DFT results

Within r²SCAN, β-Ga2O3(001) with a SrGe overlayer is found to have an areal energy density of the interface of -1.67 J m-2.